Simulation summary

Within r2SCAN, a neutral W vacancy in ZrW2O8 in P213 (site 4a at 0.59 0.59 0.59, W-rich) is found to have a formation energy of 12.89 eV. A neutral Sb vacancy defect in VFeSb in P6$_{3}$/mmc, No. 194 (supercell size: 36 atoms, reference: pure elements) was studied in MACE-MPA-0 (machine-learned potential), where its formation energy equals -1.55 eV. Within r2SCAN, a neutral As vacancy defect (site 1 of 7) in In$_{4}$GaAl$_{2}$As$_{7}$ in Cm, No. 8 (supercell size: 42 atoms, reference: pure elements) (remark: doubtful) is found to have a formation energy of 3.39 eV. A neutral Pd vacancy defect (site 2 of 4) in Pd$_{7}$Cu$_{3}$ in C2/m, No. 12 (supercell size: 30 atoms, chemical potential limit: Pd-rich) was studied in PBEsol, where its formation energy equals 1.49 eV. Within r2SCAN, a neutral N vacancy (next to 4 In and 2 Sc) in YSc3In2N6 in P2/m (24-atom cell, from the pure elements) is found to have a formation energy of 2.25 eV. A neutral H interstitial defect in CaCu$_{2}$Al in R$\bar{3}$m, No. 166 (supercell size: 32 atoms, reference: pure elements) was studied in SOGGA (remark: doubtful: it includes the strain energy of another functional's geometry), where its formation energy equals -0.39 eV. Within SevenNet-l3i5+D3(BJ) (machine-learned potential), a neutral O vacancy defect (3-fold site) in aluminium orthophosphate in Cmcm, No. 63 (supercell size: 48 atoms, reference: pure elements) is found to have a formation energy of 5.39 eV. Within LDA, a neutral Hg antisite on the Cd site in CdHg$_{4}$As$_{2}$I$_{4}$ in P2$_{1}$, No. 4 (supercell size: 44 atoms, reference: pure elements) (remark: doubtful: it includes the strain energy of another functional's geometry) is found to have a formation energy of 0.73 eV. A neutral Ir vacancy in Ca2RuIrO6 in C2/m (Ir-rich) was studied in r2SCAN, where its formation energy equals 2.42 eV. A neutral O interstitial in NiTeO4 in P-1 (36-atom cell, from the pure elements) was studied in r2SCAN, where its formation energy equals 2.97 eV. Within optB88-vdW, a neutral Mg interstitial in Ca3Mg7Ag4 in C2/m (42-atom cell, from the pure elements) (remark: doubtful: it includes the strain energy of another functional's geometry) is found to have a formation energy of 0.67 eV. A neutral S-on-Cu antisite in SrCu2GeS4 in P3221 (24-atom cell, from the pure elements) was studied in mBEEF (remark: doubtful: it includes the strain energy of another functional's geometry), where its formation energy equals 1.86 eV.